## Sn(SO4)2 in P21/c
r2SCAN meta-GGA results
electrons per atom (filled shells, Sn 5s): 0.6
band centre from the valence band top (filled shells, Sn 5s): -8.96 eV
electrons per atom (filled shells, Sn 5p): 1.0
band centre from the valence band top (filled shells, Sn 5p): -6.72 eV
electrons per atom (filled shells, S 3p): 1.3
band centre from the valence band top (filled shells, S 3p): -6.09 eV

## ScSb(100) [Fm-3m] on a HoMg(100) [Pm-3m] substrate
r²SCAN+rVV10 results
work of separation: 1.77 J/m²
shortest distance across: 2.92 Å
contact potential: 1.27 eV

## SnTi2Hf3 in No. 65
r2SCAN meta-GGA results
calculated band gap with spin-orbit coupling: 0.00 eV

## AlGaPd4Sc2 in No. 123
r2SCAN meta-GGA results
elastic constant (C11): 206 GPa
elastic constant (C12): 95.2 GPa
elastic constant (C13): 125 GPa
elastic constant (C33): 176 GPa
elastic constant (C44): 54.9 GPa
elastic constant (C66): 26.1 GPa

## 1L-HfSe2/1L-ZrS2
r²SCAN+rVV10 with HSE06 band edges results
remark: this method failed a lab check: barrier for holes
hole barrier from the lower sheet into the upper: -1.096 eV

## K2GeS6O21 in No. 147
r²SCAN shifted to the HSE06 gap results
refractive index at long wavelengths: 1.56
electronic permittivity: 2.44
refractive index at 589 nm: 1.57
birefringence at long wavelengths: 0.014
birefringence at 589 nm: 0.014
Abbe number: 72

## Ge2SiC in No. 115
GGA-PBEsol results
density of states within about 0.2 eV of the Fermi level: 0.067 states/eV per atom

## RhTlCsCl6 in No. 149
r²SCAN+rVV10 shifted to the HSE06 gap results
onset of direct absorption at 10 per μm: 1.84 eV
efficiency of an ideal solar cell 0.5 μm thick by direct absorption: 8.4 %